We ran r2SCAN+rVV10 on Sb(01-15) [R-3m] grown on Mg2V2O7(001) [P-1] and found that its shortest film–substrate distance is 2.80 Å and its interfacial dipole is -0.322 eV.

We ran PBEsol on TaGaB in #11 (remark: doubtful: it relaxed to a cell whose proportions differ from the given one's by over 8%) and found that its volume per atom is 12.4 Å^3/atom.

We ran r2SCAN+rVV10 on C12H15NO4 in #2 and found that its C24 is 2.8 GPa, its C25 is -1.3 GPa, its C26 is 0.5 GPa, its C34 is 1.5 GPa, its C35 is 0.5 GPa and its C36 is -0.4 GPa.

When SrTl2O2 in #166 is calculated with r2SCAN+D3(BJ), the elastic tensor component C44 is 16.63 GPa and the isotropic Poisson ratio (VRH) is 0.284.

We ran HSE06 on MgSiO3 post-perovskite in #63 and found that its calculated direct gap Eg^dir is 7.03 eV. When MgSiO3 (enstatite, Pbca) is measured, the band gap is 8.8 eV (300 K, normal-incidence specular reflectance).

We ran PBEsol on Y5Ge2O12 in #12 and found that its minimum optical phonon frequency ω_min at the Γ point (imaginary modes negative) is 119.4 cm^-1.

When V2AsN in #194 is calculated with r²SCAN (remark: The state that began with all its spins parallel has moments of quite other sizes, and lies 43 meV per spin above this order in r2SCAN, which is far less than in the model. So its spins don't follow the model, and none of these values can be relied on), the Weiss temperature θW is -290 K.

We ran AMSET (r2SCAN's bands fitted to HSE06's, with spin-orbit coupling) on KBiTi2O6 in #107 (temperature: 300, bands: hse06, carriers: holes, doping: 19) and found that its fraction of hole scattering due to polar phonons in the pure crystal at 300 K is 55 %, its intrinsic hole–polar-phonon scattering rate at 300 K is 124.6 per ps, its AMSET-predicted p-type electrical conductivity at a carrier density of 10¹⁹ cm⁻³ and T = 300 K is 21 S/cm and its thermoelectric power from AMSET for 10¹⁹ holes/cm³ at 300 K is 329 μV/K.